Computed values

formula; space group; functional; remark; result
monoclinic Mo2VS6; C2/m, No. 12; HSE06 hybrid DFT; doubtful: the run may have ended in a false, metastable or unconverged electronic or spin state; total magnetic moment 0.22 μB/formula unit
RhCu6Au2; P6/mmm; r2SCAN meta-GGA; -; magnetic moment 0.00 μB per formula unit
monoclinic CsCuHfS3; P21/m, No. 11; r2SCAN meta-GGA; -; total spin moment 0.00 μB per formula unit
tetragonal chromium(II) chloride; P42/mnm, No. 136; r²SCAN+rVV10; -; total spin moment 0.00 μB per formula unit
cubic Rb2CuCrCl6; Fm-3m, No. 225; r²SCAN+U; -; total magnetic moment per formula unit 0.00 μ_B
hexagonal CrNiAs; P-62m, No. 189; r2SCAN meta-GGA; -; net moment 3.13 μB/formula unit
cubic VFeCoGe; F-43m, No. 216; DFT-LDA; -; magnetic moment 1.89 μB/formula unit
tetragonal PtCoAl2; P4/mmm, No. 123; vdW-DF-C09; -; magnetic moment 0.69 μB/formula unit